* W2Fe2O9 (C2/c): HSE06 volume of the conventional unit cell 626.6 Å³, number of atoms in the cell 52
* SnGaBa (P3m1): r2SCAN+rVV10 volume of the conventional unit cell 94.23 Å³, number of formula units Z 1
* ZnLi3Ir8Ge4 (I4/mmm): GAM volume of the conventional unit cell 425.4 Å³, number of formula units Z 2, volume per atom 13.29 Å³
* In2Mg (Cmmm): AM05 volume of the conventional unit cell (Z = 2) 143.8 Å³
* TaAgO3 (Pm-3m): PBEsol volume of the conventional unit cell (Z = 1) 61.86 Å³, volume per atom 12.37 Å³
* TaAu3Mg2O6 (C2/m): HSE06 volume of the conventional unit cell 311.0 Å³, number of formula units Z 2
* Pd2Ge (P63/mmc): PET-MAD-S 1.6 (machine-learned potential) volume of the conventional unit cell 89.12 Å³, number of atoms in the cell 6
* Ga2AgSc3 (P4/mmm): r2SCAN+D3(BJ) volume of the conventional unit cell (Z = 1) 112.3 Å³, volume per atom 18.71 Å³